Ta6Pd7 (R-3m) was studied in HSE06, where its E_form equals -0.21 eV/atom.
Within r2SCAN+U, Co5(P2O7)4 (P-1) is found to have an E_form of -1.91 eV/atom.
InAl5P4As2 (P3m1) was studied in PBEsol, where its E_form equals -0.45 eV/atom.
Sr2Cu2US5 (C2/m) was studied in r2SCAN, where its E_form equals -1.66 eV/atom.
Ga2SeTe2 (Imm2) was studied in WC (remark: doubtful: it includes the strain energy of another functional's geometry), where its E_form equals -0.35 eV/atom.
Within r2SCAN+rVV10, Zn2SnN3 (Cmc21) is found to have an E_form of 0.07 eV/atom.
Within r2SCAN+rVV10, ScAl3C3 (P63/mmc) is found to have an E_form of -0.51 eV/atom.
bismuth thiophosphate (Ibca) was studied in r2SCAN, where its E_form equals -0.37 eV/atom.
Within PBEsol, IrRhHgGa (F-43m) is found to have an E_form of -0.05 eV/atom.
La6Bi3AsTe2 (C2/m) was studied in r2SCAN+rVV10, where its E_form equals -1.59 eV/atom.
Cu9Sn2Rh (Immm) was studied in r2SCAN+rVV10, where its E_form equals 0.03 eV/atom.
In3As2Sb (P31m) was studied in r2SCAN, where its E_form equals -0.32 eV/atom.
Sn3Ge2CPb2 (R3m) was studied in LDA, where its E_form equals 0.52 eV/atom.
Within r2SCAN, FeB-type HfSi (Pnma) is found to have an E_form of -0.86 eV/atom. Measurements on it find a formation enthalpy of -142 kJ/mol (298 K).
strontium thiogallate (I422) was studied in PET-OMat-S (machine-learned potential), where its E_form equals -1.14 eV/atom.
CaNi2B2 (C2/c) was studied in PBEsol, where its E_form equals -0.40 eV/atom.
Mg2AlSi (Amm2) was studied in HSE06 (remark: doubtful: it includes the strain energy of another functional's geometry), where its E_form equals -0.01 eV/atom.
scheelite-type europium(II) tungstate was studied in HSE06, corrected for spin-orbit coupling, where its E_form equals -2.65 eV/atom.
BaAlGaSiSe6 (P1) was studied in r2SCAN, where its E_form equals -1.13 eV/atom.
Within r2SCAN, IrRh4 (R-3m) is found to have an E_form of -0.01 eV/atom.
Within r2SCAN, Ti10Al3Sb3 (P-62m) is found to have an E_form of -0.47 eV/atom.
Within SevenNet-l3i5 (machine-learned potential), GePb5C5Sn (Pmm2) is found to have an E_form of 1.18 eV/atom.
Within r2SCAN, Sc5Ni2Si (I4/mcm) is found to have an E_form of -0.48 eV/atom.
rock-salt CaS (Fm-3m) was studied in PBE, where its E_form equals -2.17 eV/atom. Experimentally, CaS (Fm-3m) has a formation enthalpy of -474.9 kJ/mol (oldhamite, 298 K).
Within HSE06, TaAlW2Mo2 (I4/mmm) is found to have an E_form of 0.02 eV/atom.
Within r2SCAN+rVV10, Cs4Ca3PuCl12 (Im-3m) is found to have an E_form of -2.59 eV/atom.
CsCo4O8 (P63/mmc) was studied in r2SCAN, where its E_form equals -1.31 eV/atom.
strontium nitride fluoride (I41/amd) was studied in r2SCAN, where its E_form equals -2.06 eV/atom.
Within LAK, Ga2Al2NSb3 (C2) (remark: doubtful: it includes the strain energy of another functional's geometry) is found to have an E_form of -0.23 eV/atom.
Within r2SCAN, MnFePt2Ni4 (C222) is found to have an E_form of -0.25 eV/atom.
LaNiP (I41md) was studied in r2SCAN, where its E_form equals -1.27 eV/atom.
BaTiSi3O9 (P-6c2) was studied in HSEsol, where its E_form equals -3.16 eV/atom.